Calculated properties

Ag2 Si1 Te3 (Cm, No. 8) was studied in N12, where its cell volume equals 357.6 Å³ and its number of formula units Z equals 2.
Within DFT-r2SCAN, wurtzite InP is found to have a cell volume V of 102.9 Å³, a number of formula units Z of 2 and a volume per atom of 25.73 Å³.
Cu3Ag (P4/nmm) was studied in DFT-r2SCAN, where its volume of the conventional unit cell (8 atoms) equals 103.4 Å³.
Within DFT-PBEsol, Al1 H6 Nd1 (R$\bar{3}$m, No. 166) is found to have a unit cell volume (hexagonal axes, 24 atoms) of 206.1 Å³ and a volume per atom of 8.588 Å³.
C2 Ga1 In1 Ta4 (P$\bar{6}$m2, No. 187) was studied in r2SCAN+D3(BJ)-ATM+SOC, where its unit cell volume equals 117.7 Å³, its number of atoms in the cell equals 8 and its volume per atom equals 14.71 Å³.
Within DFT-r2SCAN, F6 Ga1 Rh1 (R32, No. 155) is found to have a unit cell volume (hexagonal axes) of 2779 Å³ and a number of atoms in the cell of 240.
Within DFT-HSE06, Ag1 Cd1 Sr2 (Amm2, No. 38) is found to have a conventional cell volume (8 atoms) of 278.5 Å³.
Co1 Ni6 Si7 (P4/mmm, No. 123) was studied in DFT-PBEsol, where its conventional cell volume equals 152.7 Å³ and its number of formula units Z equals 1.
Within DFT-HSE06, TiS2 (Pa-3) is found to have a cell volume V (Z = 4) of 212.8 Å³.
Cs3 F6 Mo1 (P$\bar{3}$1m, No. 162) was studied in DFT-PBE, where its cell volume (Z = 1) equals 326.1 Å³ and its volume per atom equals 32.61 Å³.
Within DFT-HSE06, As4 Cd1 Si2 Zn1 (I$\bar{4}$, No. 82) is found to have a volume of the conventional unit cell of 365.0 Å³ and a number of formula units Z of 2.
Within DFT-r2SCAN, I1 S4 V1 (C2/c, No. 15) is found to have a unit cell volume (48 atoms) of 1430 Å³ and a volume per atom of 29.79 Å³.